r²SCAN run on monoclinic N6NbY3Zr2 (space group C2/m, No. 12) finished: bulk modulus K = 221 GPa
HSE12 run on monoclinic AgCuSe4Sr2 (space group C2/m, No. 12) finished: computed energy gap = 0.77 eV
r²SCAN run on NaAuBaTe2 (space group P2/c) finished: relative permittivity εr (electronic contribution, averaged over directions) = 5.638, direction-averaged n(0) = 2.374
r²SCAN run on monoclinic InNiS3Zr (space group P21/m, No. 11) finished: free-carrier plasma frequency = 1.47 eV, rms band velocity at the Fermi level = 2.42 ×10⁵ m/s, ρλ = 56.6 ×10⁻¹⁶ Ω m², plasma frequency along the direction where it is lowest = 0.60 eV, highest plasma frequency ωp in any direction = 2.32 eV, ρ × λ (best axis) = 23.4 ×10⁻¹⁶ Ω m²